First-principles data

formula & space group & theory & remark & bulk modulus divided by modulus of rigidity & longitudinal wave speed c$_{L}$ [km s⁻¹] & transverse sound velocity [km s⁻¹] & mean acoustic wave velocity [km s⁻¹] & Debye temperature T$_{D}$ [K] & minimum lattice thermal conductivity [W m-1 K-1] \\
\hline
tetragonal Pd$_{9}$Nb$_{2}$Sc & I4/mmm & DFT (r2SCAN) & metallic, and in good metals electrons carry most of the heat & 2.40 & 5.28 & 2.73 & 3.06 & 365 & 0.96 \\
ZrPt6Ga & P4/mmm & DFT (r2SCAN) & metallic, and in good metals electrons carry most of the heat & 2.85 & 4.43 & 2.17 & 2.43 & 290 & 0.78 \\
orthorhombic ZnLaCaSi$_{3}$ & Fmmm & DFT (r2SCAN) & metallic, and in good metals electrons carry most of the heat & 1.39 & 5.96 & 3.61 & 3.99 & 429 & 0.95 \\
trigonal ScBi$_{2}$Ba$_{3}$O$_{9}$ & P$\bar{3}$m1 & DFT (r2SCAN) & metallic, and in good metals electrons carry most of the heat & 1.64 & 5.69 & 3.30 & 3.66 & 438 & 1.1 \\
monoclinic IrTa$_{2}$Te$_{6}$ & C2/m & r2SCAN+rVV10 & metallic, and in good metals electrons carry most of the heat & 2.02 & 2.89 & 1.58 & 1.76 & 175 & 0.38 \\
tetragonal Ga$_{2}$IrNiCo$_{2}$Fe$_{2}$ & P$\bar{4}$m2 & DFT (r2SCAN) & metallic, and in good metals electrons carry most of the heat & 2.26 & 5.47 & 2.89 & 3.23 & 417 & 1.2 \\
Hf3Te4 & C2/m & r2SCAN+rVV10 & metallic, and in good metals electrons carry most of the heat & 1.76 & 3.64 & 2.07 & 2.30 & 231 & 0.49 \\
Sr2MgCu3Ge4 & P-4m2 & DFT (r2SCAN) & metallic, and in good metals electrons carry most of the heat & 1.83 & 4.59 & 2.58 & 2.87 & 318 & 0.75 \\
monoclinic ZnAu$_{4}$Hf & C2/m & DFT (r2SCAN) & metallic, and in good metals electrons carry most of the heat & 3.75 & 3.50 & 1.55 & 1.75 & 201 & 0.55 \\
SrB5O7F3 & Cmc21 & DFT (r2SCAN) & - & 1.12 & 5.42 & 3.46 & 3.80 & 510 & 1.4 \\
monoclinic AgIr$_{3}$Ba$_{4}$ & Pm & DFT (r2SCAN) & metallic, and in good metals electrons carry most of the heat & 2.61 & 2.84 & 1.43 & 1.60 & 152 & 0.32 \\
La3RhIn2Al3 & P-62m & DFT (r2SCAN) & metallic, and in good metals electrons carry most of the heat & 1.91 & 4.25 & 2.36 & 2.63 & 269 & 0.59 \\
double perovskite NbLaCa$_{2}$O$_{6}$ & - & DFT (r2SCAN) & - & 2.13 & 6.67 & 3.58 & 4.00 & 495 & 1.3 \\
Al9Si2O16(BO3) & Cm & DFT (r2SCAN) & - & 1.98 & 9.63 & 5.29 & 5.89 & 800 & 2.3 \\
Li8Bi2PdO10 & C2/m & DFT (r2SCAN) & - & 1.40 & 5.32 & 3.22 & 3.56 & 487 & 1.4 \\
YNbCo2Sb2 & Pmn21 & DFT (r2SCAN) & - & 1.69 & 5.30 & 3.05 & 3.38 & 377 & 0.89 \\
monoclinic Pd$_{7}$Sc$_{3}$ & C2/m & DFT (r2SCAN) & metallic, and in good metals electrons carry most of the heat & 2.55 & 5.01 & 2.54 & 2.85 & 336 & 0.88 \\
cubic AgRuSc$_{2}$ & Fm$\bar{3}$m & DFT (r2SCAN) & metallic, and in good metals electrons carry most of the heat & 2.98 & 5.03 & 2.42 & 2.72 & 310 & 0.80 \\
TaW3 & Cm & DFT (r2SCAN) & metallic, and in good metals electrons carry most of the heat & 2.24 & 4.98 & 2.64 & 2.95 & 346 & 0.89 \\
orthorhombic BeBa$_{2}$As$_{2}$ & Ibam & r2SCAN+rVV10 & - & 1.84 & 3.79 & 2.13 & 2.37 & 231 & 0.48 \\
MnAsSe4 & C2/m & r2SCAN+rVV10 & metallic, and in good metals electrons carry most of the heat & 1.83 & 3.44 & 1.93 & 2.15 & 227 & 0.51 \\
ZrTaTe4 & C2/m & r2SCAN+rVV10 & metallic, and in good metals electrons carry most of the heat & 1.37 & 2.87 & 1.75 & 1.93 & 187 & 0.38 \\
rhombohedral Au$_{2}$AgRhMg$_{4}$ & R$\bar{3}$m & DFT (r2SCAN) & metallic, and in good metals electrons carry most of the heat & 2.78 & 4.02 & 1.98 & 2.23 & 259 & 0.68 \\
orthorhombic Nb$_{3}$CAs & Cmcm & DFT (r2SCAN) & metallic, and in good metals electrons carry most of the heat & 2.38 & 6.28 & 3.26 & 3.65 & 442 & 1.2 \\